DFT results

Task: estimate the DFT-PBEsol result for monoclinic ordered In₀.₇₅Ga₀.₂₅As₀.₂₅Sb₀.₇₅ (space group No. 8).
Answer: conventional cell volume 504.2 Å³, number of atoms in the cell 16 and volume per atom 31.51 Å³

Q: What does DFT-r2SCAN give for orthorhombic Th₄N₄S₃ (space group No. 38)?
A: The conventional cell volume (Z = 2) is 436.9 Å³.

Q: What does DFT-r2SCAN give for hexagonal Ta₃Co₃Ge₂Si (space group No. 174)?
A: The conventional cell volume (Z = 1) is 122.8 Å³.

Q: What does PET-OMat-S+D3(BJ) (machine-learned potential) give for tetragonal HfTi₃O₈ (hafnium titanium oxide) (space group No. 115)?
A: The conventional cell volume is 122.0 Å³ and the number of formula units Z is 1.

Q: What does PET-OMat-S (machine-learned potential) give for TiFeP (space group Pnma)?
A: The conventional cell volume (Z = 4) is 147.1 Å³.

Task: estimate the rev-vdW-DF2 result for monoclinic FeTaTe₃ (iron tantalum telluride) (space group No. 11).
Answer: conventional cell volume (10 atoms) 251.0 Å³

Task: estimate the DFT-PBEsol result for Zr3Ta6C7 (space group P-31m).
Answer: conventional cell volume 203.2 Å³ and number of atoms in the cell 16

Q: What does r2SCAN+rVV10 give for triclinic (HBr)(Br₂) (space group No. 2)?
A: The conventional cell volume (Z = 2) is 210.5 Å³ and the volume per atom is 26.31 Å³.

Task: estimate the GFN1-xTB (tight binding) result for rhombohedral Pb₃CdSe₄ (lead cadmium selenide) (space group No. 166).
Answer: conventional cell volume (hexagonal axes) 616.6 Å³ and number of formula units Z 3

Task: estimate the DFT-r2SCAN result for trigonal Mg₄GeSiO₈ (space group No. 156).
Answer: conventional cell volume 149.1 Å³, number of formula units Z 1 and volume per atom 10.65 Å³

Q: What does DFT-PBEsol give for hexagonal lanthanum(III) oxide?
A: The conventional cell volume is 79.70 Å³ and the number of atoms in the cell is 5.

Q: What does SevenNet-0 (machine-learned potential) give for triclinic ordered Li₂TlAlSe₂.₅S₁.₅ (space group No. 1)?
A: The conventional cell volume (16 atoms) is 392.6 Å³.